Computed values

CuCr5Se8 (space group F-43m)
functional: r2SCAN
unit-cell volume (56 atoms): 1153 Å³

LuCu3S3 (space group R-3, no. 148)
functional: PBE
conventional cell volume (hexagonal axes, Z = 6): 726.6 Å³